At the r²SCAN level, CoRhY2 (P4/mmm, No. 123) shows a cell volume per atom of 19.8 Å3/atom.
At the r²SCAN level, Al3Os4Ta (I4/mmm, No. 139) shows a cell volume per atom of 14.2 Å3/atom.
At the MACE-MPA-0+D3(BJ) (machine-learned potential) level, BiSeCl (bismuth selenochloride) (P63mc, No. 186) shows a cell volume per atom of 29.7 Å3/atom.
According to r²SCAN, Au3Nb13 (Amm2, No. 38) has a cell volume per atom of 17.9 Å3/atom.
According to rev-vdW-DF2, Pt3S5Se5Sn2 (P3m1, No. 156) (4 GPa) has a cell volume per atom of 19.7 Å3/atom.
According to r²SCAN, Pd7Tl (P4/mmm, No. 123) has a cell volume per atom of 15.7 Å3/atom.
At the GGA-PBEsol level, Pt4Sb4Sc3Y (P-43m, No. 215) shows a cell volume per atom of 21.5 Å3/atom.
According to r²SCAN+rVV10, Mn2CrSbS6 (Cm) has a cell volume per atom of 19.9 Å3/atom.